Computed values

1. B1 MgSe, iron incorporated on the magnesium sublattice: r²SCAN with HSE06 band edges donor level (1+/0) above Ev 0.87 eV, donor level (1+/0) below Ec 1.78 eV, acceptor level (0/1−) above Ev 2.62 eV, acceptor level (0/1−) below Ec 0.03 eV